Simulation summary

* LaAsTe (space group Pnma): r2SCAN with spin-orbit coupling inversion energy by r2SCAN (negative if inverted) 0.23 eV